Calculated properties

At the r2SCAN level, Co2TaGa [P63/mmc] shows a density of states at the Fermi energy of 0.28 per eV per atom.

At the r2SCAN level, NbV2W3Mo6 [Cmmm] shows a density of states at the Fermi energy of 0.42 per eV per atom.

According to r2SCAN, Sm-type gadolinium has a density of states at the Fermi energy of 0.75 per eV per atom.

At the r2SCAN level, Zr3Ni2Zn3 [P-62m] shows a density of states at the Fermi energy of 0.84 per eV per atom.

At the r2SCAN level, FeCoGa2 [I4/mmm] shows a density of states at the Fermi energy of 0.29 per eV per atom.

According to r2SCAN, Ti3FeAs2 [P-4m2] has a density of states at the Fermi energy of 0.70 per eV per atom.

At the r2SCAN level, MoFe6Al5 [Cmmm] shows a density of states at the Fermi energy of 0.55 per eV per atom.

According to r2SCAN, Mn5Si3 [Cmmm] has a density of states at the Fermi energy of 0.56 per eV per atom.

According to r²SCAN+rVV10, Cu3AsTe4 [Pmn21] has a density of states at the Fermi energy of 0.39 per eV per atom.

At the r2SCAN level, Ca8MgPt2 [C2/m] shows a density of states at the Fermi energy of 0.78 per eV per atom.

At the r2SCAN level, Ca2Rh4InSb3 [P-4m2] shows a density of states at the Fermi energy of 0.54 per eV per atom.

At the r2SCAN level, Ca2Rh2Ge [Fdd2] shows a density of states at the Fermi energy of 0.40 per eV per atom.

According to r2SCAN, Rh2PtSn [P4/mmm] has a density of states at the Fermi energy of 0.73 per eV per atom.

At the r²SCAN+U level, CuMnO3F [C2/m] shows a density of states at the Fermi energy of 0.098 per eV per atom.

According to r2SCAN, Zr2CrPt9 [P4/mmm] has a density of states at the Fermi energy of 0.68 per eV per atom.

At the r2SCAN level, Sr3Th2UN6 [C2/m] shows a density of states at the Fermi energy of 0.28 per eV per atom.